Computed values

* Ca2Sn3O8 (C2/m), temperature: 300: Boltzmann equation in PET-MAD, on a structure that the potential relaxed and DFT didn't mean lattice thermal conductivity κ_L at room temperature (BTE, machine learning potential) 9.81 W/(m·K), BTE-calculated κ_latt in the direction of easiest heat flow at room temperature (ML interatomic potential) 11.57 W/(m·K), lattice thermal conductivity along the least conductive direction at room temperature (BTE, machine-learned potential) 6.34 W/(m·K), lattice thermal conductivity anisotropy ratio κ_max/κ_min at room temperature (BTE, machine-learned potential) 1.82, κ_L,avg (300 K, isotopically pure, BTE, MLIP) 10.01 W/(m·K), MLIP-predicted mean relative line width of the phonon modes at room temperature from the Peierls-Boltzmann equation 1.30 %